{"compound": "hexagonal silver(I) chloride", "space_group": "P63mc", "method": "WC", "cell volume (4 atoms) [Å³]": 104.6, "volume per atom [Å³]": 26.16}
{"compound": "monoclinic copper hafnium oxide (CuHfO3)", "space_group": "Cc", "method": "r2SCAN", "volume of the unit cell [Å³]": 228.6, "number of formula units Z": 4}
{"compound": "Nb4Fe3Ge", "space_group": "Im-3m", "method": "r2SCAN", "conventional cell volume (16 atoms) [Å³]": 243.7}
{"compound": "tetragonal Ti-Ru-Al compound Ti3Ru2Al", "space_group": "P4/mmm", "method": "PET-OMat-S (machine-learned potential)", "cell volume (Z = 1) [Å³]": 90.46, "volume per atom [Å³]": 15.08}